Calculated properties

rhombohedral Co3Ni2 (No. 166); r²SCAN, with a core hole; mean Ni 2p3/2 binding energy with a core hole: 852.29 eV; range of the Ni 2p3/2 binding energies over the sites: 0.00 eV